Simulation summary

| formula | symmetry | theory | colour CIELAB (L*) | colour CIELAB (a*) | colour CIELAB (b*) | colour CIELAB (C*) |
|---|---|---|---|---|---|---|
| rhombohedral Rh4MgY3 | R-3m | r²SCAN | 75 | 4 | 14 | 15 |
| tetragonal Rh2MnCr | P4/mmm | r²SCAN | 81 | 1 | -4 | 5 |
| tetragonal Zn8Ni4La | I4/mmm | r²SCAN | 80 | 1 | 1 | 1 |
| hexagonal HgNaSb | P63mc | r²SCAN+rVV10 | 77 | -1 | -4 | 4 |
| orthorhombic Zn5Au6Zr | Cmmm | r²SCAN | 85 | 1 | -2 | 2 |
| hexagonal TiLaB4 | P6/mmm | r²SCAN | 78 | -3 | 1 | 3 |
| ScZn4Al | C2/m | r²SCAN | 82 | -1 | 1 | 1 |
| CaLaInGa | F-43m | r²SCAN | 86 | -4 | 0.00 | 4 |
| rhombohedral CuNi2Ge4 | R-3m | r²SCAN | 81 | 3 | 0.00 | 3 |
| rhombohedral Fe17Th2 | R-3m | r²SCAN | 79 | 0.00 | 3 | 3 |
| cubic Ni4HfSc | F-43m | r²SCAN | 85 | 2 | 8 | 9 |
| tetragonal AlPd4Mn3 | I4/mmm | r²SCAN | 79 | -1 | 0.00 | 1 |